Formula	Space group	Method	Remark	Result
monoclinic Ta12MoO33	C2	r2SCAN	signs depend on the cell's orientation	SHG coefficient d23 0.67 pm/V; SHG coefficient d16 -0.67 pm/V; SHG coefficient d14 -0.09 pm/V; SHG coefficient d22 -0.02 pm/V
triclinic BaSiB2Se6	P1	r2SCAN	signs depend on the cell's orientation	SHG coefficient d12 -5.00 pm/V; SHG coefficient d32 3.65 pm/V; SHG coefficient d23 3.62 pm/V; SHG coefficient d14 3.15 pm/V
tetragonal ZnBeTe2	P-4m2	r2SCAN	signs depend on the cell's orientation	SHG coefficient d31 -23.1 pm/V
tetragonal PbZr3O8	I-42m	r2SCAN	signs depend on the cell's orientation	SHG coefficient d14 -1.37 pm/V
triclinic Sn(PF6)F	P1	r2SCAN	signs depend on the cell's orientation	SHG coefficient d31 -0.10 pm/V; SHG coefficient d12 -0.05 pm/V; SHG coefficient d14 -0.04 pm/V; SHG coefficient d23 0.00 pm/V
orthorhombic Ca3(BH4)3(BO3)	Cmc2_1	r2SCAN	signs depend on the cell's orientation	SHG coefficient d31 0.68 pm/V; SHG coefficient d33 -0.34 pm/V; SHG coefficient d32 -0.26 pm/V
defect chalcopyrite CdGa2Te4	I-4	r2SCAN	signs depend on the cell's orientation	SHG coefficient d14 92.6 pm/V; SHG coefficient d31 -22.3 pm/V
cubic ordered Mg0.75Hg0.25S	P-43m	r2SCAN	signs depend on the cell's orientation	SHG coefficient d14 7.78 pm/V